First-principles data

Task: estimate the r2SCAN result for Ba8Sr2Au in #12.
Answer: average Bader charge of Ba 0.33 e, average Bader charge of Sr -0.32 e and average Bader charge of Au -1.71 e

Task: estimate the r2SCAN result for V2CrRu in #123.
Answer: real part ε_1 of the complex permittivity for 633 nm light 21 and ε″(633 nm) 37

Task: estimate the HSE06 result for the (210) surface of MgCd3Te4 in P-43m (ending in Cd (out of MgCd) over half a plane of Te, half a plane of Cd and 2 Te, from the bulk band edges).
Answer: surface ionization energy 5.68 eV

Q: What does r2SCAN+rVV10 give for CsK2TlBr6 in #146?
A: The electron DOS mass m_de is 1.4 m0, the conduction band effective density of states N_c at 300 K is 4.1e+19 per cm³, the energy distance from the lowest conduction band to the next is 3.38 eV, the hole effective mass is 15 m0, the hole DOS effective mass is 22 m0 and the effective density of states for holes at T = 300 K is 2.6e+21 per cm³.